Simulation summary

## Rh [Fm-3m, no. 225], dilute Ge solute
r²SCAN results
remark: it replaces Rh
heat of solution from its element: -0.83 eV
heat of solution at saturation: 0.57 eV
change of volume: 0.3 Å³ per solute atom
strongest binding with a neighbouring vacancy: 0.12 eV

## tetragonal Pt2Si, dilute Al solute
r²SCAN results
remark: it replaces Si; with a chemical potential of -1.88 eV for the replaced atom
heat of solution from its element: -2.43 eV

## epsilon-Fe2N [P-31m], dilute Co solute
r²SCAN results
remark: it replaces Fe; with a chemical potential of -0.04 eV for the replaced atom
heat of solution from its element: 0.16 eV

## WRu7 [P-6m2, no. 187], dilute Mn solute
r²SCAN results
remark: it replaces Ru; with a chemical potential of -0.01 eV for the replaced atom
heat of solution from its element: 0.16 eV